At the SOGGA level, ordered Sc₀.₅In₀.₂₅Ga₀.₂₅N [Pm, no. 6] shows a lowest optical phonon at the zone centre (negative if imaginary) of 101.7 cm⁻¹.
According to HSE06, PdBaSiGe₂ [I4mm, no. 107] (+3% (100) biaxial strain) has a lowest optical phonon at the zone centre (negative if imaginary) of 94.29 cm⁻¹.
According to r2SCAN, Hf6NiSb2 [P-62m] has a lowest optical phonon at the zone centre (negative if imaginary) of 87.58 cm⁻¹.
According to HSE06+D3(BJ), PtSSe [C2/m, no. 12] has a lowest optical phonon at the zone centre (negative if imaginary) of 104.8 cm⁻¹.